* orthorhombic Sb$_{2}$SeS$_{2}$ (space group Pnma): r²SCAN with independent particles and HSE06's gap spread of the onset of absorption between polarisations 0.14 eV, electronic permittivity by independent particles 23.91, limiting solar efficiency of a film 500 nm thick 6.2 %, absorption coefficient at 589 nm 41.00 per μm
* tetragonal YbPd$_{2}$SiP (space group I4mm): r2SCAN meta-GGA interband ε2 (0.5 eV) 63, interband ε2 (0.75 eV) 40, interband ε2 (1 eV) 21, interband ε2 (1.25 eV) 17, interband ε2 (1.5 eV) 15, interband ε2 (2 eV) 13
* W(110) on InTaO4(−111) (wolframite structure): r²SCAN+rVV10 spacing 1.68 Å
* GaSe (space group P-6m2), Se 3d core level, reference: 2H-NbSe2, in space group 194: r2SCAN meta-GGA binding energy from the valence band top 54.28 eV, binding energy shift 1.18 eV, initial state part of the shift 0.52 eV, screening part of the shift 0.66 eV